Computed values

Calculations on negative charge carriers (e⁻) in CaYAlO4 (I4mm) with HSE06 + SOC yield a Seebeck coefficient at 900 K (doping 1e+18 per cm³) of -567 μV/K, a Seebeck coefficient at 900 K (doping 1e+19 per cm³) of -370 μV/K and a Seebeck coefficient at 900 K (doping 1e+20 per cm³) of -183 μV/K.

With r2SCAN with HSE06's shift, we obtain for amorphous Ge-S-Sb (30 at.% S and 22 at.% Sb, balance Ge) (remark: a learned potential made the glass; this method failed a lab check: Tauc gap, between like materials) a calculated Tauc gap of 0.357 eV.